Calculated properties

crystal & space group & system & theory & remark & result \\
\hline
Na₂CdSnS₄ (sodium cadmium tin sulfide) & No. 82 & - & r2SCAN and r2SCAN+rVV10 & - & largest linear electro-optic coefficient 2.68 pm/V; maximum n³r 23.4 pm/V; max. EO figure of merit n³r/εr (εr parallel to the field) 3.19 pm/V \\
zeta′-Au₅Sn & - & - & r2SCAN & - & phonon cutoff frequency 133 cm-1; mean vibrational frequency 72 cm-1; Debye temperature θD from the average phonon frequency 138 K; largest phonon band gap 0 cm-1; ZPE 13.3 meV atom⁻¹; isochoric specific heat capacity (298 K) 0.134 J/g·K \\
Hf₃Al₇ intermetallic & No. 12 & - & r2SCAN & - & NN Al–Al separation 2.77 Å; shortest Hf–Al distance 2.79 Å \\
HfNbB4 & P6/mmm & - & r2SCAN & - & D_calc 9.12 g cm⁻³; E_hull (compound itself excluded from the hull) -1 meV atom⁻¹; E_coh per atom 7.17 eV/atom; N(EF) 0.22 per eV per atom \\
RbLaMgCl₆ (rubidium lanthanum magnesium chloride) & No. 163 & - & r2SCAN+rVV10 & - & cell volume per atom 31.8 Å³ per atom \\
Zr₄InSi₄ (zirconium indium silicide) & No. 71 & (001) surface plane & r2SCAN & - & γ_surf 0.85 J/m² \\
HgGaCl (mercury gallium chloride) & No. 2 & - & HSE06 & - & theoretical band gap with SOC 0.00 eV \\
Co₂In intermetallic & No. 194 & - & PET-OMat-S (machine-learned potential) & doubtful: the cell is unstable against strain in DFT & G_VRH 23.36 GPa; polycrystalline Young's modulus (Hill) 66.18 GPa; elastic constant C11 181.2 GPa; elastic constant C12 159.6 GPa; elastic constant C13 54.21 GPa; elastic constant C33 288.3 GPa \\
rhombohedral perovskite LaAlO₃ & - & vacancy–strontium complex (VAl–SrLa) & PBE0 & a level of Sr_La–v_Al may be missing & E_bind (> 0 is attractive) for (Sr_La–V_Al)′′′′ formed from Sr_La′ + V_Al′′′ -0.40 eV \\
PrPtSb (praseodymium platinum antimonide) & No. 186 & - & r2SCAN & metallic, and in good metals electrons carry most of the heat & electronic heat conductivity λe at 300 K by the Wiedemann–Franz–Lorenz law 13 W/(m·K); Pugh ratio (K/G) 2.46; vl 3.81 km/s; transverse sound velocity 1.95 km/s; Debye sound velocity vD 2.19 km/s; TD 223 K; amorphous limit of the lattice thermal conductivity 0.50 W/(m·K) \\
Dy₂PtSi₃ (dysprosium platinum silicide) & No. 69 & - & r2SCAN & - & bulk elastic modulus 120 GPa \\
YPtNiIn intermetallic & No. 186 & - & r2SCAN & - & D_calc 10.01 g cm⁻³; average nearest-neighbor distance 2.749 Å; a-axis lattice constant 4.485 Å; c 8.713 Å; average distance between Ni and its 11 nearest neighbours 2.881 Å \\
GaAl₂ intermetallic & No. 62 & - & r2SCAN & - & plasma frequency 10.88 eV; rms electron group velocity at EF 14.2 ×10⁵ m/s; product of resistivity and mean free path 6.22 ×10⁻¹⁶ Ω m²; lowest plasma frequency ωp 10.58 eV; maximum plasma frequency 11.16 eV; product of resistivity and electron mean free path along the most favourable axis 5.97 ×10⁻¹⁶ Ω m² \\
HfAsSe & Immm & - & r2SCAN & - & 5d-projected local density of states at the Fermi level per eV per hafnium atom 0.21; 4s-projected local density of states at the Fermi level per eV per arsenic atom 0.003; 4p-projected local density of states at the Fermi level per eV per arsenic atom 0.13; 4p-projected local density of states at the Fermi level per eV per selenium atom 0.053 \\
Ba₂CuMgMo₂F₁₄ & No. 15 & - & HSE06 & - & theoretical bandgap energy 2.38 eV \\
Li₃Ba₃Lu₂ScO₉ & No. 20 & - & r2SCAN+rVV10 & - & formation energy from the elements -3.13 eV/atom \\